Simulation summary

Task: estimate the MACE-MPA-0 (machine-learned potential) result for TaVGa (space group Imma).
Answer: cell volume V (Z = 4) 183.8 Å³

Q: What does optB86b-vdW give for tetraindium tritelluride (space group R-3m)?
A: The volume of the conventional unit cell (hexagonal axes, Z = 3) is 644.8 Å³ and the volume per atom is 30.71 Å³.

Q: What does GGA-PBEsol give for Zr<sub>4</sub>CoPd (space group P4/mmm)?
A: The unit-cell volume (Z = 1) is 111.1 Å³.

Q: What does PET-MAD-S 1.6 (machine-learned potential) give for ScWN<sub>3</sub> (space group Pmc2<sub>1</sub>)?
A: The unit cell volume (Z = 2) is 118.3 Å³ and the volume per atom is 11.83 Å³.